First-principles data

We ran r²SCAN on RbAg4Cu3F12 in Im-3 and found that its energy above hull (E$_{hull}$) is 44 meV per atom, its energy of cohesion is 3.39 eV atom⁻¹, its density of states at the Fermi level is 0.29 per eV per atom, its γ$_{bare}$ is 13.8 mJ/(mol K²) and its mass density is 5.32 g cm⁻³. When ScFeGe in P$\bar{6}$2m, hexagonal is calculated with r²SCAN, the energy above hull (E$_{hull}$) is 23 meV per atom, the energy of cohesion is 4.76 eV atom⁻¹, the density of states at the Fermi level is 0.24 per eV per atom, the γ$_{bare}$ is 1.71 mJ/(mol K²) and the mass density is 5.87 g cm⁻³. When Ti3B4 (Immm) is measured, the density is 4.56 g/cm³ (orthorhombic, theoretical density). When Ti$_{3}$B$_{4}$ in Immm, orthorhombic is calculated with r²SCAN, the energy above hull (E$_{hull}$) is 0.0 meV per atom, the energy of cohesion is 6.54 eV atom⁻¹, the density of states at the Fermi level is 0.30 per eV per atom, the γ$_{bare}$ is 4.90 mJ/(mol K²) and the mass density is 4.58 g cm⁻³. We ran PBEsol+DMFT on Fe5Si7 in I4mm and found that its γ is 52.70 mJ/(mol K²). We ran r²SCAN on Ta2Zn3Al in P63/mmc and found that its energy above hull (E$_{hull}$) is 0.0 meV per atom, its energy of cohesion is 4.24 eV atom⁻¹, its density of states at the Fermi level is 0.40 per eV per atom, its γ$_{bare}$ is 5.64 mJ/(mol K²), its mass density is 10.99 g cm⁻³ and its energy of formation including the spin-orbit interaction is -0.258 eV atom⁻¹. When Pd$_{6}$AuAl$_{2}$ in Fmmm, orthorhombic is calculated with r²SCAN, the energy above hull (E$_{hull}$) is 37 meV per atom, the energy of cohesion is 4.47 eV atom⁻¹, the density of states at the Fermi level is 0.35 per eV per atom, the γ$_{bare}$ is 7.47 mJ/(mol K²), the mass density is 11.03 g cm⁻³ and the energy of formation including the spin-orbit interaction is -0.558 eV atom⁻¹. When HfNiIrGa in I-4m2 is calculated with r²SCAN, the energy above hull (E$_{hull}$) is 55 meV per atom, the energy of cohesion is 5.94 eV atom⁻¹, the density of states at the Fermi level is 0.33 per eV per atom, the γ$_{bare}$ is 3.08 mJ/(mol K²), the mass density is 14.05 g cm⁻³ and the energy of formation including the spin-orbit interaction is -0.691 eV atom⁻¹. When ScInSe$_{2}$ in R$\bar{3}$m, rhombohedral is calculated with PBEsol, the entropy at 298.15 K is 166.32 J/(mol K). When Sc$_{2}$FeIr$_{5}$B$_{2}$ in P4/mbm, tetragonal is calculated with r²SCAN, the energy above hull (E$_{hull}$) is 0.0 meV per atom, the energy of cohesion is 6.89 eV atom⁻¹, the density of states at the Fermi level is 0.24 per eV per atom, the γ$_{bare}$ is 5.7 mJ/(mol K²), the mass density is 14.11 g cm⁻³ and the energy of formation including the spin-orbit interaction is -0.795 eV atom⁻¹. When NiCd in Fd-3m is calculated with PBEsol+DMFT at 600 K with a fixed double counting, the magnetic-ion contribution to the states at the poorer edge of the DMFT gap (0 if there is no gap or a wide band sets it) is 0.00 % and the electronic heat capacity coefficient by DMFT is 6.66 mJ/(mol K²). When MgYNi2Ga2 in C2/m is calculated with PBEsol+DMFT, the γ is 10.158 mJ/(mol K²). We ran r²SCAN on La2Ag3Al in Fmmm and found that its energy above hull (E$_{hull}$) is 45 meV per atom, its energy of cohesion is 3.67 eV atom⁻¹, its density of states at the Fermi level is 0.80 per eV per atom, its γ$_{bare}$ is 11.28 mJ/(mol K²) and its mass density is 7.09 g cm⁻³. When TiSe (titanium monoselenide) in Pm$\bar{3}$m, cubic is calculated with PBEsol+DMFT, the γ is 1.886 mJ/(mol K²). Experiment gives NbN (fcc, Fm-3m) a linear thermal expansion coefficient of 10.1 10⁻⁶/K. Experiment gives NbN (phase not stated) a linear thermal expansion coefficient of 10.1 10⁻⁶/K (293 to 543 K) and a heat capacity of 38.99 J/(mol K) (298.15 K). When WC-type niobium nitride (NbN) in P$\bar{6}$m2, hexagonal is calculated with PBEsol, the min. optical phonon freq. at Γ (imag. as negative) is 526.4 1/cm, the average linear thermal expansion coefficient at room temperature is 4.179 ×10⁻⁶ K⁻¹, the linear thermal expansion coefficient perpendicular to the c axis at room temperature is 4.393 ×10⁻⁶ K⁻¹, the linear thermal expansion coefficient parallel to the c axis at room temperature is 3.750 ×10⁻⁶ K⁻¹, the mean Gruneisen parameter ⟨γ⟩ (300 K) is 1.490 and the molar heat capacity at constant pressure and 300 K is 36.64 J/(mol K). When Sc5TiNi6 in Immm is calculated with r²SCAN, the energy above hull (E$_{hull}$) is 18 meV per atom, the energy of cohesion is 4.84 eV atom⁻¹, the density of states at the Fermi level is 0.76 per eV per atom, the γ$_{bare}$ is 21.5 mJ/(mol K²) and the mass density is 5.67 g cm⁻³. We ran r²SCAN on Sc11Ni4Ga9 in Cmmm and found that its energy above hull (E$_{hull}$) is 0.0 meV per atom, its energy of cohesion is 4.36 eV atom⁻¹, its density of states at the Fermi level is 0.50 per eV per atom, its γ$_{bare}$ is 28.3 mJ/(mol K²) and its mass density is 5.40 g cm⁻³.